At the r2SCAN meta-GGA level, TaPt2 in Cmcm shows an electron-phonon coupling constant λ of 0.412 and a mean free path l_e of conduction electrons at 300 K of 8.053 nm.
According to DFT-LDA, InGa2Al2P3Sb2 in Cm has a volume per atom of 23.7 Å3/atom.
At the r2SCAN meta-GGA level, BaAu2ZnSn in I-4m2 shows an optical reflectivity R at 450 nm of 65 %, an optical reflectivity R at 550 nm of 60 %, an optical reflectivity R at 633 nm of 65 % and an optical reflectivity R at 650 nm of 66 %.
At the r2SCAN meta-GGA level, GdCuIn in P-62m shows a shear modulus of 43.8 GPa, a Young's modulus (Y) of 111 GPa, a Poisson ratio of 0.27, a theoretical density of 8.71 g/cm³, a bulk modulus (K) of 80.2 GPa and a universal anisotropy index A^U of 0.73.